Formula & Method & Result \\
\hline
ScN (100) with a Cs2HgO2 (001) overlayer & r2SCAN+rVV10 with HSE06 band edges & hole barrier from Cs2HgO2 into ScN -2.78 eV; electron barrier from ScN into Cs2HgO2 -0.292 eV \\
6H SiC (0001)B with a Cs2GeF6 (111) overlayer & r2SCAN+rVV10 with HSE06 band edges & hole barrier from Cs2GeF6 into SiC -6.73 eV; electron barrier from SiC into Cs2GeF6 -0.85 eV \\